DFT results

When AgAlTi<sub>2</sub>O<sub>6</sub> [C2/m, monoclinic] is calculated with r2SCAN meta-GGA, the computed least direct gap is 2.49 eV.